Simulation summary

crystal & symmetry & functional & mean atomic volume [Å^3/atom] \\
\hline
Li$_2$SiSeO$_6$ & R3 & MS2 & 9.2 \\